Crystal; Symmetry; Method; Remark; Magnetic moment per formula unit [μB]
CsAlO₂; Fd3̄m; r²SCAN; -; 0.00
VBO3; P6322; GGA-PBE; -; 2.0
EuRuAs; P4/nmm; LDA (VWN); another spin order may be lower; 7.13
Co₂Al; I4/mcm; GGA-PBEsol; another spin order may be lower; 2.13
V₂O₂Te; I4₁md; r²SCAN; another spin order may be lower; 3.22
FeCo₄Pt₆Rh; Pmm2; vdW-DF; another spin order may be lower; 12.54
CuGa3As2Te2; P-4m2; r²SCAN; -; 0.00
Co₃Fe; Pm3̄m; DFT-LDA; -; 6.36
Ti12InGa3; Pmmm; r²SCAN; -; 0.00
TiGe53; F-43m; r²SCANh; -; 0.00
RbLa₂Br₆; C2/m; r²SCAN+rVV10; -; 0.00
CoRh7; Fm-3m; HSE; not the ground state; 3.29